Simulation summary

Calculations on La2PdIn2 (C2/m) with r²SCAN yield an electrons per atom (filled shells, In 5s) of 1.2, a band centre from the Fermi level (filled shells, In 5s) of -5.47 eV, an electrons per atom (filled shells, In 5p) of 2.1 and a band centre from the Fermi level (filled shells, In 5p) of -1.63 eV. With r²SCAN+U, we obtain for WNbCaO₆ (#7) an electrons per atom (filled shells, Nb 4d) of 2.5, a band centre from the valence band top (filled shells, Nb 4d) of -5.62 eV, an electrons per atom (filled shells, W 5d) of 3.2, a band centre from the valence band top (filled shells, W 5d) of -5.37 eV, an electrons per atom (filled shells, O 2p) of 4.9 and a band centre from the valence band top (filled shells, O 2p) of -4.43 eV. With r²SCAN, we obtain for Ga₃IrSc₃Si₂ (#189) an electrons per atom (filled shells, Sc 3d) of 1.9, a band centre from the Fermi level (filled shells, Sc 3d) of -2.54 eV, an electrons per atom (filled shells, Ir 5d) of 8.0, a band centre from the Fermi level (filled shells, Ir 5d) of -3.29 eV, an electrons per atom (filled shells, Ga 4s) of 1.1 and a band centre from the Fermi level (filled shells, Ga 4s) of -7.72 eV. Calculations on Na₃VCO₇P (#11) with r²SCAN+U yield an electrons per atom (filled shells, V 3d) of 3.5, a band centre from the valence band top (filled shells, V 3d) of -0.77 eV, an electrons per atom (filled shells, C 2p) of 1.4, a band centre from the valence band top (filled shells, C 2p) of -8.82 eV, an electrons per atom (filled shells, P 3p) of 1.1 and a band centre from the valence band top (filled shells, P 3p) of -7.67 eV. With r²SCAN+U, we obtain for CeLiKBr₅ (#15) an electrons per atom (filled shells, K 3p) of 6.0, a band centre from the valence band top (filled shells, K 3p) of -13.09 eV, an electrons per atom (filled shells, Ce 5d) of 1.6, an electrons per atom (filled shells, Ce 4f) of 1.2, a band centre from the valence band top (filled shells, Ce 4f) of -0.13 eV and an electrons per atom (filled shells, Br 4p) of 5.5. With r²SCAN+U, we obtain for MnB₂S₄O₁₆ (#14) an electrons per atom (filled shells, O 2p) of 4.8 and a band centre from the valence band top (filled shells, O 2p) of -3.88 eV. With r²SCAN, we obtain for Sr2AgAu3Ga4 (P-4m2) an electrons per atom (filled shells, Ag 4d) of 9.8, a band centre from the Fermi level (filled shells, Ag 4d) of -5.26 eV, an electrons per atom (filled shells, Au 5d) of 9.6, a band centre from the Fermi level (filled shells, Au 5d) of -5.09 eV, an electrons per atom (filled shells, Ga 4s) of 1.4 and a band centre from the Fermi level (filled shells, Ga 4s) of -6.29 eV. With r²SCAN, we obtain for CuIr₂La₂Si₃ (#38) an electrons per atom (filled shells, La 5d) of 2.3, a band centre from the Fermi level (filled shells, La 5d) of -2.75 eV, an electrons per atom (filled shells, La 4f) of 0.2, a band centre from the Fermi level (filled shells, La 4f) of -2.14 eV, an electrons per atom (filled shells, Ir 5d) of 8.0 and a band centre from the Fermi level (filled shells, Ir 5d) of -3.60 eV. With r²SCAN, we obtain for SnTi₃H (#221) an electrons per atom (filled shells, Ti 3d) of 3.0, a band centre from the Fermi level (filled shells, Ti 3d) of -1.42 eV, an electrons per atom (filled shells, Sn 5s) of 1.3, a band centre from the Fermi level (filled shells, Sn 5s) of -8.23 eV, an electrons per atom (filled shells, Sn 5p) of 3.4 and a band centre from the Fermi level (filled shells, Sn 5p) of -3.08 eV. Calculations on TiP2S6 (R3) with r²SCAN+rVV10 yield an electrons per atom (filled shells, Ti 3d) of 2.6, a band centre from the valence band top (filled shells, Ti 3d) of -2.43 eV, an electrons per atom (filled shells, P 3p) of 2.9, an electrons per atom (filled shells, S 3p) of 4.5 and a band centre from the valence band top (filled shells, S 3p) of -2.40 eV. Calculations on Al₃Ga₂Ca₃ (#194) with r²SCAN yield an electrons per atom (filled shells, Ga 4s) of 1.4, a band centre from the Fermi level (filled shells, Ga 4s) of -5.81 eV, an electrons per atom (filled shells, Ga 4p) of 2.9, a band centre from the Fermi level (filled shells, Ga 4p) of -2.02 eV, an electrons per atom (filled shells, Al 3p) of 2.5 and a band centre from the Fermi level (filled shells, Al 3p) of -3.13 eV. With r²SCAN+rVV10, we obtain for InTlNaCl₆ (#163) an electrons per atom (filled shells, Cl 3p) of 5.4 and a band centre from the valence band top (filled shells, Cl 3p) of -2.77 eV.